Computed values

Q: What does DFT (PBEsol) give for Ag1 Ga1 Se4 Zn2 (space group Fmm2)?
A: The unit cell volume (Z = 4) is 746.5 Å³.